First-principles data

## orthorhombic HRhS₂ (space group Pmn2₁), +1% equibiaxial strain in (010)
HSE06+D3 results
lowest q = 0 optical phonon frequency ν_opt (minus sign if imaginary): 96.73 cm⁻¹

## monoclinic Ta₃HfN₆(301̄) (space group P2₁/m)
DFT-r2SCAN results
electron work function: 4.76 eV

## rhombohedral Zn₃CuCa₂ (space group R3̄m)
PET-MAD-S 1.6 (machine-learned potential) results
lowest q = 0 optical phonon frequency ν_opt (minus sign if imaginary): 83.19 cm⁻¹

## triclinic Tl₃B₃S₁₀ (space group P1̄)
DFT-r2SCAN results
modulus of rigidity (G): 10.4 GPa
E-modulus: 26.8 GPa
Poisson ratio (ν): 0.29
crystal density: 4.45 g/cm3
bulk modulus (K): 19.1 GPa
Ranganathan–Ostoja-Starzewski anisotropy index: 3.1

## PdTi3S6 (space group R-3)
DFT-r2SCAN results
λ at the reflectance dip: 470 nm
reflectance R(λ_dip): 31 %

## Mg2HgZnTe4 (space group Pmm2), -0.8% biaxial strain in the (100) plane
DFT-PBEsol results
lowest q = 0 optical phonon frequency ν_opt (minus sign if imaginary): 24.16 cm⁻¹

## Hf3AuC2 (space group P63/mmc)
DFT-r2SCAN results
ρλ product along the least favorable axis: 16.6 ×10⁻¹⁶ Ω m²

## trigonal Np₂SrK₃O₉ (space group P3m1)
r2SCAN+U results
atomic volume: 16.5 A^3/atom

## orthorhombic EuH₂F₄ (space group Fddd)
DFT-r2SCAN results
average QTAIM atomic volume of Eu: 18.2 Å³
average QTAIM atomic volume of H: 0.9 Å³
average QTAIM atomic volume of F: 16.7 Å³

## hexagonal WFe₂Ba₃O₉ (space group P6₃mc)
DFT-HSE06 results
largest absolute integrated magnetization in any Fe atomic sphere: 3.92 μB

## orthorhombic GaZr₂Y (space group Cmcm)
DFT-r2SCAN results
N(EF): 0.95 per eV per atom

## orthorhombic Ag₂Au₆Ge(010) (space group Cmmm), t_film = 14.1 Å
EV93 results
electron work function: 4.22 eV